Computed values

We ran PET-OMat-S+D3(BJ) (machine-learned potential) on GeS₂Se₆Sn₃ (#164) and found that its cell volume V is 287.8 Å³, its number of formula units Z is 1 and its volume per atom is 23.98 Å³.

We ran r2SCAN+rVV10 on AsCd₄ITe₂ (#121) and found that its cell volume V is 542.6 Å³ and its number of formula units Z is 2.

When scandium bromide (ScBr₃) (#148) is calculated with r2SCAN+D3(BJ), the cell volume V (hexagonal axes) is 724.5 Å³ and the number of formula units Z is 6.

When Rb2Mn2Nb4O13 (C2/m) is calculated with PBE+U, the cell volume V (42 atoms) is 645.5 Å³.

When anti-CdI2-type dititanium oxide is calculated with PBEsol, the cell volume V is 35.71 Å³, the number of atoms in the cell is 3 and the volume per atom is 11.90 Å³.

When Co₃SiSn₃ (#8) is calculated with PBEsol, the cell volume V (14 atoms) is 227.6 Å³.

When Co₂Cu₃Pt₃ (#6) is calculated with EAM (force field), the cell volume V (Z = 1) is 98.69 Å³ and the volume per atom is 12.34 Å³.

When face-centered cubic molybdenum is calculated with PBEsol+SOC, the cell volume V is 62.39 Å³, the number of atoms in the cell is 4 and the volume per atom is 15.60 Å³.

When As₄SiSnZn₂ (#82) is calculated with WC, the cell volume V is 376.9 Å³ and the number of formula units Z is 2.

We ran GFN1-xTB (tight binding) on Al₂BGa₂InP₆ (#8) and found that its cell volume V is 499.1 Å³, its number of atoms in the cell is 24 and its volume per atom is 20.80 Å³.

When Hf2ZrSnO8 (P-42m) is calculated with Hartree-Fock, the cell volume V is 133.2 Å³ and the number of formula units Z is 1.

When Co₂CuNi₃Pt (#2) is calculated with MACE-MPA-0 (machine-learned potential), the cell volume V is 166.6 Å³, the number of formula units Z is 2 and the volume per atom is 11.90 Å³.